crystal	symmetry	method	result
Rb2NaNbOF5	I4mm	r2SCAN	electron density-of-states effective mass 13 m₀; effective density of states at the conduction band edge at room temperature 1.2e+21 cm⁻³; gap to the next-higher conduction band in the same spin channel 0.00 eV; hole density-of-states effective mass 30 m₀; VB effective density of states at room temperature 4.1e+21 cm⁻³
Cs2NaSmBr6	Fm-3m	r²SCAN+rVV10	electron density-of-states effective mass 3.8 m₀; effective density of states at the conduction band edge at room temperature 1.9e+20 cm⁻³; splitting between the lowest and second-lowest conduction bands 0.00 eV; valence-band hole effective mass 1.9 m₀; hole density-of-states effective mass 7.2 m₀; VB effective density of states at room temperature 4.8e+20 cm⁻³
CsRbTiTe3	C2/m	r²SCAN+rVV10	electron density-of-states effective mass 5.9 m₀; effective density of states at the conduction band edge at room temperature 3.6e+20 cm⁻³; splitting between the lowest and second-lowest conduction bands 0.58 eV; valence-band hole effective mass 1.7 m₀; hole density-of-states effective mass 1.8 m₀; VB effective density of states at room temperature 5.8e+19 cm⁻³
Au3P11	Cm	r2SCAN	electron density-of-states effective mass 1.4 m₀; effective density of states at the conduction band edge at room temperature 3.9e+19 cm⁻³; splitting between the lowest and second-lowest conduction bands 0.43 eV; valence-band hole effective mass 0.29 m₀; hole density-of-states effective mass 0.36 m₀; VB effective density of states at room temperature 5.4e+18 cm⁻³
CsLi2SbS4	I-42m	r²SCAN+rVV10	electron density-of-states effective mass 0.73 m₀; effective density of states at the conduction band edge at room temperature 1.6e+19 cm⁻³; splitting between the lowest and second-lowest conduction bands 1.67 eV; valence-band hole effective mass 2.3 m₀; hole density-of-states effective mass 7.2 m₀; VB effective density of states at room temperature 4.9e+20 cm⁻³
MgSnMoO6	P4_2nm	r2SCAN	electron density-of-states effective mass 1.1 m₀; effective density of states at the conduction band edge at room temperature 2.8e+19 cm⁻³; splitting between the lowest and second-lowest conduction bands 0.83 eV; valence-band hole effective mass 2.0 m₀; hole density-of-states effective mass 1.9 m₀; VB effective density of states at room temperature 6.7e+19 cm⁻³
TlBa4SbO8	Cmmm	r2SCAN	electron density-of-states effective mass 0.47 m₀; effective density of states at the conduction band edge at room temperature 8.2e+18 cm⁻³; splitting between the lowest and second-lowest conduction bands 1.83 eV; valence-band hole effective mass 1.7 m₀; hole density-of-states effective mass 2.9 m₀; VB effective density of states at room temperature 1.3e+20 cm⁻³
Rb2PaI5Cl	I4mm	r²SCAN+rVV10	electron density-of-states effective mass 15 m₀; effective density of states at the conduction band edge at room temperature 1.5e+21 cm⁻³; gap to the next-higher conduction band in the same spin channel 0.00 eV; hole density-of-states effective mass 20 m₀; VB effective density of states at room temperature 2.3e+21 cm⁻³; ΔE to next VB (same spin) 1.43 eV
KAgCoBr4	I-4	r²SCAN+U+rVV10	electron density-of-states effective mass 19 m₀; effective density of states at the conduction band edge at room temperature 2.1e+21 cm⁻³; gap to the next-higher conduction band in the same spin channel 0.00 eV; energy of the opposite-spin conduction band minimum above the CBM 0.80 eV; valence-band hole effective mass 2.8 m₀; hole density-of-states effective mass 2.0 m₀
Cs2UAs2O9	Pmmn	r2SCAN	electron density-of-states effective mass 36 m₀; effective density of states at the conduction band edge at room temperature 5.3e+21 cm⁻³; splitting between the lowest and second-lowest conduction bands 0.00 eV; valence-band hole effective mass 13 m₀; hole density-of-states effective mass 8.0 m₀; VB effective density of states at room temperature 5.7e+20 cm⁻³
Ba3V4(PO4)6	P2_1	r²SCAN+U	electron density-of-states effective mass 8.3 m₀; effective density of states at the conduction band edge at room temperature 6e+20 cm⁻³; gap to the next-higher conduction band in the same spin channel 0.00 eV; energy of the opposite-spin conduction band minimum above the CBM 1.26 eV; valence-band hole effective mass 31 m₀; hole density-of-states effective mass 9.0 m₀
Fe3OF5	P21	r²SCAN+U	electron density-of-states effective mass 42 m₀; effective density of states at the conduction band edge at room temperature 6.8e+21 cm⁻³; gap to the next-higher conduction band in the same spin channel 0.00 eV; hole density-of-states effective mass 30 m₀; VB effective density of states at room temperature 4.1e+21 cm⁻³; ΔE to next VB (same spin) 0.00 eV